Simulation summary

formula	symmetry	case	functional	lattice constant a [Å]	lattice constant b [Å]	lattice constant c [Å]	density [g/cm³]	mean distance to the nearest neighbour [Å]	shortest distance from Fe to its first shell of neighbours [Å]	measured
FeSbTe	P2_1/c, #14	uniaxial strain ε = +2.25% along [100]	DFT-HSE06	6.576	6.327	6.461	8.382	2.507	2.464	unstrained FeSbTe (arsenopyrite type, P21/c): density = 7.97 g/cm³ (298 K, X-ray density)